r2SCAN predicts that Sc₂AgAl₃ in P6̄m2, #187 has an energy of formation of -0.4 eV per atom.
r2SCAN predicts that Lu2IrPt in P4/mmm has an energy of formation of -1.2 eV per atom.
r2SCAN predicts that Fe₃O₄ (ferrosoferric oxide) in I4₁md, #109 has an energy of formation of -1.6 eV per atom. When Fe3O4 (magnetite, Fd-3m) is measured, the formation enthalpy is -1117.1 kJ/mol, or -1.654 eV/atom (298 K).
r2SCAN gives TaNbRu₂ in P4/mmm, #123 an energy of formation of -0.3 eV per atom.
r²SCAN+rVV10 predicts that LaYTe₃ in Fddd, #70 has an energy of formation of -1.7 eV per atom.
r2SCAN gives K₂PtH₂F₂ in I4/mmm, #139 an energy of formation of -1.4 eV per atom.
PW91 predicts that LuYGa₂O₆ in P4/mmm, #123 (remark: doubtful: it includes the strain energy of another functional's geometry) has an energy of formation of -2.5 eV per atom.
r2SCAN predicts that Bi4MgNb2O12 in I4/mmm has an energy of formation of -2.0 eV per atom.